isotropic Eliashberg theory in r2SCAN run on ZrNb6 in R-3, #148 finished: superconducting temperature by isotropic Eliashberg theory = 19.4 K [experiment: ZrNb6 (phase not stated): superconducting temperature 10.8 K]